Simulation summary

- Co1 Ni1 Ta1 (space group Imma): PBEsol (remark: doubtful: the cell and its end members may not have kept one structure) formation energy referenced to the Fd-3m phases of TaCo2 and TaNi2 -7.269 meV/atom
- Ga3 La2 Mg1 Pd4 (space group P-4m2): r2SCAN number of electrons in occupied 4s states per Ga atom 1.2, centroid of the occupied Ga 4s PDOS (E_F = 0) -6.60 eV, number of electrons in occupied 4p states per Ga atom 2.2, centroid of the occupied Ga 4p PDOS (E_F = 0) -2.60 eV
- Nb3 Ru4 Zn1 (space group P4/mmm): r2SCAN number of electrons in occupied 4d states per Nb atom 4.0, centroid of the occupied Nb 4d PDOS (E_F = 0) -3.57 eV, number of electrons in occupied 4d states per Ru atom 7.4, centroid of the occupied Ru 4d PDOS (E_F = 0) -3.28 eV, number of electrons in occupied 3d states per Zn atom 10, centroid of the occupied Zn 3d PDOS (E_F = 0) -7.41 eV
- niobium oxynitride (space group Fdd2): r2SCAN m_e* 0.72 m0
- Ag1 Ga1 O8 S2 (space group C2/m), CB electrons: HSE06+SOC thermopower S with 1e+18 carriers/cm³ at 300 K -400 μV/K, thermopower S with 1e+19 carriers/cm³ at 300 K -210 μV/K, thermopower S with 1e+20 carriers/cm³ at 300 K -67 μV/K
- manganese metastannate (space group R-3c): r2SCAN+U energy above the hull (EAH) 51 meV/atom, calculated density 6.23 g cm⁻³, formation energy with SOC -1.927 eV/atom
- Cd1 Se4 Zn3 (space group P-43m): HSE06 heat of formation -0.8 eV/atom
- (C4H10N2)(C6H6O2) (space group P-1): HSE06 calculated E_g^dir 4.18 eV, calculated E_g^SOC 4.15 eV
- Ca1 Co2 P1 Si1 (space group I4mm): r2SCAN heat of formation -0.7 eV/atom
- C3H3CuN2 (space group P21/c): r2SCAN+rVV10 electron effective mass m* (in-plane) 0.85 m0, electron effective mass for density of states calculations 1.9 m0, effective density of states for electrons at T = 300 K 6.8e+19 cm^-3, spacing of the two lowest CBs 0.70 eV, m_h* 4.3 m0, hole effective mass parallel to the layers 3.0 m0
- La4 Mg3 Rh2 (space group P2/m): r2SCAN main component V_zz of the EFG tensor at Rh 11.4 ×10²¹ V/m², η of the EFG at Rh 0.85
- Ti2IrSi5 (space group C222): HSE06 (remark: doubtful: it includes the strain energy of another functional's geometry) heat of formation -0.5 eV/atom
- hexagonal WC(10-10) covered by tetragonal SrNb4O6(001): r2SCAN+rVV10 work of separation 2.78 J/m², closest atomic contact across the interface 2.27 Å, contact potential across the interface -2.67 eV
- Fe5 Ir1 Rh4 (space group P4/mmm): r2SCAN mean Bader atomic volume of iron 10.1 Å^3, mean Bader atomic volume of rhodium 16.4 Å^3, mean Bader atomic volume of iridium 18.1 Å^3
- Al2 B2 Cr3 (space group Cmmm): PBEsol (remark: not the ground state) heat of formation -0.3 eV/atom
- Co5 Ga4 V1 (space group P4/mmm): r2SCAN density of states at the Fermi energy 0.46 per eV per atom
- Sc2 Se4 Sn1 (space group Fd-3m): r2SCAN hole effective mass (harmonic mean over directions) 0.450 m0
- S1 Sb4 Y5 (space group I4/m): r2SCAN+rVV10 main component V_zz of the EFG tensor at Sb -0.71 ×10²¹ V/m², η of the EFG at Sb 0.09, abs(C_Q) for Sb 9.27 MHz, highest Sb NQR frequency 2.78 MHz, main component V_zz of the EFG tensor at S 0.84 ×10²¹ V/m², η of the EFG at S 0.00
- Cl4 Eu1 Sr1 (space group P4/mmm): r2SCAN+rVV10 m_e* 0.72 m0
- Ge1 Li2 S4 Zn1 (space group Pc), Si_Ge, 1 in 8: r2SCAN+rVV10+SOC calculated largest gap near E_F 3.171 eV, calculated ε(lowest unoccupied) − ε(highest occupied) 3.171 eV; vs experimental value: undoped Ge1 Li2 S4 Zn1 (β, monoclinic, Pc): band gap 3.49 eV
- BaIn2O4 (space group Fd-3m), at 6 GPa: PBEsol lowest zone-center optical phonon frequency (negative if imaginary) 89.32 cm^-1, ⟨ε_∞⟩ 4.370, directionally averaged long-wavelength refractive index 2.091, birefringence (n_e − n_o) 0.000
- Hf1 Mn1 Sb2 (space group P-3m1): AM05 electronic density of states near the Fermi level (within about 0.4 eV) 0.558 states/eV per atom, spin polarization near the Fermi level -2.96 %, largest on-site spin moment 3.648 Bohr magnetons
- Ga4 Se3 Te1 (space group P63mc): r2SCAN+rVV10 shifted to the HSE06 gap static refractive index n(0) 2.78, electronic dielectric constant 7.72, refractive index at 589 nm 3.01, birefringence Δn at long wavelengths 0.056, refractive-index anisotropy at 589 nm 0.087, energy at which direct absorption first reaches 1 per micrometre 1.60 eV
- strontium trisulfide (space group Aea2), P_S, site 4a at 0 0 0.46: DD-RSH-CAM charge-state transition level (+/0) referenced to the VBM 0.18 eV, charge-state transition level (+/0) under the CBM 2.49 eV, charge-state transition level (0/-) referenced to the VBM 1.44 eV, charge-state transition level (0/-) under the CBM 1.23 eV
- O5 Sb2 Sr2 (space group Pnma), at 600 K: r2SCAN cutoff frequency for 50% of the phonon heat transport 40 cm^-1, cutoff frequency for 90% of the phonon heat transport 133 cm^-1
- Ge1 In1 Na1 Se4 (space group I222): r2SCAN+rVV10 mean atomic volume 28 Å³/atom
- Cu1 Eu1 Fe1 O5 Ra1 (space group P4mm): HSE06 calculated band gap 2.6 eV
- Au1 Pd1 Ti6 (space group Pm-3): PBEsol Poisson's ratio (Voigt–Reuss–Hill average) 0.321, longitudinal sound velocity v_l (polycrystalline) 5.488 km/s, polycrystalline shear wave velocity 2.816 km/s, elastic-constant Debye temperature T_D 374.3 K
- Ba2 Cu2 O6 Pt1 (space group R-3m): r2SCAN valence-band hole effective mass within the ab plane 4.0 m0
- Ba2 Hf1 S2 Se2 (space group I4/mmm), V_S, in the growth that favours it most: r2SCAN+rVV10 with HSE06 band edges (remark: further charges may be stable) E_form at the VBM (q = +2) -1.64 eV, E_form at the VBM (q = +1) -0.26 eV, E_form at the VBM (q = 0) 1.14 eV
- β-Al0.5In0.25Ga1.25O3/β-In0.25Ga1.75O3 on β-Ga2O3(−201): a dielectric-dependent hybrid+SOC CBO (β-In0.25Ga1.75O3 relative to β-Al0.5In0.25Ga1.25O3) -0.312 eV, calculated energy gap of β-Al0.5In0.25Ga1.25O3 5.183 eV, calculated energy gap of β-In0.25Ga1.75O3 4.871 eV
- Ru2 Sc2 Zr1 (space group Cmmm): r2SCAN calculated band gap 0.0 eV